Compound & Symmetry & System & Method & Result \\
\hline
tetragonal Au$_3$Ca$_2$CuGa$_4$ & No. 115 & - & DFT-r2SCAN & size of the Cu NMR quadrupolar coupling C$_Q$ 5.52 MHz; position of the highest-frequency peak in the copper NQR spectrum 2.76 MHz \\
orthorhombic ordered Rb$_{0.5}$Li$_{0.5}$Cl & No. 63 & - & DFT-r2SCAN & formation energy per atom -2.2 eV atom⁻¹ \\
orthorhombic IrMgO$_4$ & No. 30 & - & DFT-r2SCAN & principal EFG component V$_{zz}$ at the Mg site -1.27 ×10²¹ V/m²; asymmetry parameter η of the Mg EFG tensor 0.67; size of the Mg NMR quadrupolar coupling C$_Q$ 6.09 MHz; position of the highest-frequency peak in the magnesium NQR spectrum 1.70 MHz \\
orthorhombic NiSi$_4$Ta$_2$Ti & No. 25 & under 1.5 GPa & DFT-HSE06 & computed band gap 0.0 eV \\
orthorhombic Cu$_2$MgZn$_6$ & No. 71 & - & DFT-r2SCAN & reflectivity for light of wavelength 450 nm 72 %; reflectivity for light of wavelength 550 nm 70 %; reflectivity for light of wavelength 633 nm 68 %; reflectivity for light of wavelength 650 nm 68 % \\
monoclinic BrCrF$_6$ & No. 4 & - & r2SCAN+rVV10 & effective mass of electrons in the layer plane 12 m0; DOS effective mass m$_d$* of the conduction band 15 m0; effective density of states in the conduction band at 300 K 1.4e+21 cm⁻³; ΔE to next CB (same spin) 0.03 eV; hole effective mass 18 m0; hole mass m$_h$ along the layers 12 m0 \\
Tl2HfSe3 & P21/m & at 300 K & r2SCAN+rVV10 & median velocity of phonons carrying heat along the worst-conducting direction 0.98 km s⁻¹; median lifetime of the phonons responsible for heat conduction along the hardest heat-flow direction 12 ps \\
cubic Cl$_3$MnRb & - & - & DFT-HSE06 & computed smallest direct gap 5.54 eV \\